First-principles data

[r²SCAN] rhombohedral RuRh2Pd in R-3m: (ρλ)_max (worst transport axis) = 8.90 ×10⁻¹⁶ Ω m²
[r²SCAN] orthorhombic La3Zn2Al9 in Immm: (ρλ)_max (worst transport axis) = 27.0 ×10⁻¹⁶ Ω m²
[r²SCAN] tetragonal Ta3Nb2Au in P4/mmm: (ρλ)_max (worst transport axis) = 17.7 ×10⁻¹⁶ Ω m²
[r²SCAN] orthorhombic Y2Pt3Si2 in Pbam: (ρλ)_max (worst transport axis) = 49.1 ×10⁻¹⁶ Ω m²
[r²SCAN] orthorhombic Mg9Pd11Ga4 in Cmmm: (ρλ)_max (worst transport axis) = 17.9 ×10⁻¹⁶ Ω m²
[r²SCAN] Ba2Cu7Al12 in P-6: (ρλ)_max (worst transport axis) = 30.6 ×10⁻¹⁶ Ω m²
[r²SCAN] tetragonal LaSc4Ag5 in P4/mmm: (ρλ)_max (worst transport axis) = 26.6 ×10⁻¹⁶ Ω m²
[r²SCAN] orthorhombic PdPtGe2 in Pmc2_1: (ρλ)_max (worst transport axis) = 21.9 ×10⁻¹⁶ Ω m²
[r²SCAN] orthorhombic La3Mg2Ga9 in Immm: (ρλ)_max (worst transport axis) = 43.0 ×10⁻¹⁶ Ω m²
[r²SCAN] tetragonal V2Re in I4/mmm: (ρλ)_max (worst transport axis) = 11.3 ×10⁻¹⁶ Ω m²
[r²SCAN] tetragonal Ca2ZnGa in P4/mmm: (ρλ)_max (worst transport axis) = 20.3 ×10⁻¹⁶ Ω m²
[r2SCAN+rVV10] monoclinic Y4SiPTe2 in P2/m: (ρλ)_max (worst transport axis) = 37.4 ×10⁻¹⁶ Ω m²
[r²SCAN] monoclinic AlGe in Cm: (ρλ)_max (worst transport axis) = 71.9 ×10⁻¹⁶ Ω m²
[r2SCAN+rVV10] rhombohedral Sn3Sb8 in R-3m: (ρλ)_max (worst transport axis) = 59.3 ×10⁻¹⁶ Ω m²
[r²SCAN] orthorhombic Sr3Ga3Ge2 in Cmcm: (ρλ)_max (worst transport axis) = 91.0 ×10⁻¹⁶ Ω m²
[r²SCAN] orthorhombic V6MoRu in Amm2: (ρλ)_max (worst transport axis) = 8.09 ×10⁻¹⁶ Ω m²
[r²SCAN] orthorhombic W2Ru5Ir in Amm2: (ρλ)_max (worst transport axis) = 12.4 ×10⁻¹⁶ Ω m²
[r²SCAN] rhombohedral ThPtAl4Ge2 in R-3m: (ρλ)_max (worst transport axis) = 65.7 ×10⁻¹⁶ Ω m²
[r²SCAN] MnRh2IrS8 in P2/m: (ρλ)_max (worst transport axis) = 49.6 ×10⁻¹⁶ Ω m²
[r²SCAN] orthorhombic Fe2Co in Cmmm: (ρλ)_max (worst transport axis) = 11.9 ×10⁻¹⁶ Ω m², transport spin polarization = 81 %
[r²SCAN] orthorhombic Ti2Ta2Zn in Fmmm: (ρλ)_max (worst transport axis) = 27.1 ×10⁻¹⁶ Ω m²
[r²SCAN] tetragonal HfVGe in I4/mmm: (ρλ)_max (worst transport axis) = 81.7 ×10⁻¹⁶ Ω m²
[r²SCAN] Y2Ni3ZnGa4 in P-4m2: (ρλ)_max (worst transport axis) = 27.6 ×10⁻¹⁶ Ω m²
[r²SCAN] tetragonal LaNiCuGaSn in P4/nmm: (ρλ)_max (worst transport axis) = 34.2 ×10⁻¹⁶ Ω m²
[r2SCAN+rVV10] In4GeS3 in Pmmn: (ρλ)_max (worst transport axis) = 58.4 ×10⁻¹⁶ Ω m²
[r²SCAN] tetragonal Au5Zn in P4/mmm: (ρλ)_max (worst transport axis) = 10.5 ×10⁻¹⁶ Ω m²
[r²SCAN] rhombohedral Sr2In17 in R-3m: (ρλ)_max (worst transport axis) = 20.4 ×10⁻¹⁶ Ω m²
[r²SCAN] TiNb2Ir9 in P4/mmm: (ρλ)_max (worst transport axis) = 13.1 ×10⁻¹⁶ Ω m²
[r²SCAN] monoclinic Ti3Nb2Mo in P2_1/m: (ρλ)_max (worst transport axis) = 16.0 ×10⁻¹⁶ Ω m²
[r²SCAN] rhombohedral Sc2Pd3Au3 in R32: (ρλ)_max (worst transport axis) = 16.1 ×10⁻¹⁶ Ω m²
[r²SCAN] CaScGa in P4/nmm: (ρλ)_max (worst transport axis) = 450 ×10⁻¹⁶ Ω m²
[r²SCAN] Cu2Co3PdSe8 in R3m: (ρλ)_max (worst transport axis) = 22.3 ×10⁻¹⁶ Ω m²